Computed values

## fluorite-type Ga2Au
HSEsol results
volume of the conventional unit cell: 220.9 Å³
number of atoms in the cell: 12

## Ru3UB2 (P6/mmm)
r2SCAN meta-GGA results
volume of the conventional unit cell: 77.38 Å³
number of formula units Z: 1

## CuFeN (P4/nmm)
HSE06 hybrid DFT results
remark: doubtful
volume of the conventional unit cell (Z = 2): 65.12 Å³

## C2H10Br2N4OS2 (P2/c)
r²SCAN+rVV10 results
volume of the conventional unit cell (Z = 2): 512.0 Å³

## Ti3HfO8 (I-42m)
DFT (PBEsol) results
volume of the conventional unit cell: 241.7 Å³
number of formula units Z: 2

## InCaKCl4 (I4mm)
r²SCAN+rVV10 results
volume of the conventional unit cell: 435.3 Å³
number of atoms in the cell: 14

## Sn2HfS6 (P-31m)
PET-OMAD-S+D3(BJ) (machine-learned potential) results
volume of the conventional unit cell (9 atoms): 189.8 Å³

## Ir2Co11 (R-3m)
r2SCAN meta-GGA results
volume of the conventional unit cell (hexagonal axes, 39 atoms): 453.2 Å³

## CdCu2SiSeTe3 (Cm)
HSE06 hybrid DFT results
volume of the conventional unit cell: 429.0 Å³
number of formula units Z: 2

## Fe7Ge4 (Cmcm)
r2SCAN meta-GGA results
volume of the conventional unit cell (Z = 4): 566.7 Å³

## SiPBr (Pmn21)
r²SCAN+rVV10 results
volume of the conventional unit cell (Z = 2): 145.1 Å³
volume per atom: 24.19 Å³

## manganese bismuth telluride (Bi2MnTe4) (R-3m)
revPBE results
remark: it relaxed far from the starting structure
volume of the conventional unit cell (hexagonal axes, Z = 3): 866.9 Å³
volume per atom: 41.28 Å³

## RuNaO3 (R-3c)
DFT (PBEsol) results
remark: not the ground state; doubtful
volume of the conventional unit cell (hexagonal axes): 319.6 Å³
number of formula units Z: 6
volume per atom: 10.65 Å³

## Mg3H4O5 (P-3m1)
r²SCAN+D3(BJ) results
volume of the conventional unit cell: 96.07 Å³
number of formula units Z: 1
volume per atom: 8.005 Å³

## orthorhombic Ca2Si (Pnma)
r2SCAN meta-GGA results
volume of the conventional unit cell (Z = 4): 330.5 Å³

## ThTl3Sb3Se8 (R-3m)
r²SCAN+rVV10 results
volume of the conventional unit cell (hexagonal axes): 1358 Å³
number of formula units Z: 3

## WHfN3 (Pnma)
r2SCAN meta-GGA results
volume of the conventional unit cell (20 atoms): 201.0 Å³
volume per atom: 10.05 Å³

## β-molybdenum digermanide
r2SCAN meta-GGA results
volume of the conventional unit cell: 90.28 Å³
number of formula units Z: 2
volume per atom: 15.05 Å³

## AuNa2F (R-3m)
vdW-DF2 results
remark: doubtful: it relaxed to a cell whose proportions differ from the given one's by over 8%
volume of the conventional unit cell (hexagonal axes): 221.1 Å³
number of atoms in the cell: 12

## Zn3LaC2 (P6/mmm)
DFT (PBE) results
volume of the conventional unit cell: 84.23 Å³
number of atoms in the cell: 6

## Sn4Cu3Mg4 (P-4m2)
r2SCAN meta-GGA results
volume of the conventional unit cell: 231.6 Å³
number of atoms in the cell: 11

## Ba5Ta4O15 (P-3m1)
DFT (PBEsol) results
volume of the conventional unit cell (Z = 1): 338.3 Å³

## InAu2IrSc4 (C2/m)
SevenNet-l3i5 (machine-learned potential) results
volume of the conventional unit cell (Z = 2): 318.2 Å³

## W2ZrN3 (P-3m1)
PET-OMat-S (machine-learned potential) results
volume of the conventional unit cell (Z = 1): 65.24 Å³
volume per atom: 10.87 Å³

## Au2CdSiTe4 (I-42m)
DFT (PBEsol) results
volume of the conventional unit cell (Z = 2): 483.1 Å³

## LaYNiS5 (P4/nmm)
r²SCAN+rVV10 results
volume of the conventional unit cell (Z = 2): 314.7 Å³
volume per atom: 19.67 Å³

## ZrBa2GeO6 (P4/mmm)
r2SCAN meta-GGA results
volume of the conventional unit cell: 135.2 Å³
number of atoms in the cell: 10

## HfSmF7 (P2_1/c)
r2SCAN meta-GGA results
volume of the conventional unit cell (Z = 4): 564.5 Å³

## Ti2N2S (Cmc2_1)
DFT-LDA results
volume of the conventional unit cell: 335.6 Å³
number of formula units Z: 4

## CaN2 (I4/mmm)
DFT (PBE) results
volume of the conventional unit cell: 78.00 Å³
number of formula units Z: 2

## Ca2SrSe3 (P-3m1)
HSE06 hybrid DFT results
volume of the conventional unit cell (Z = 1): 166.3 Å³

## In3As2Sb (Cmc2_1)
r2SCAN meta-GGA results
volume of the conventional unit cell (Z = 4): 735.7 Å³